Q: What does r²SCAN+rVV10 give for Ag(110) with a Lu2O3(110) overlayer (remark: this method missed its lab check)?
A: The electronic permittivity of the film along the normal is 3.93.

Q: What does r²SCAN+rVV10 give for Mo2N(101) with a ferroelectric orthorhombic HfO2(210) overlayer, which rearranged (remark: this method missed its lab check)?
A: The electronic permittivity of the film along the normal is 4.70.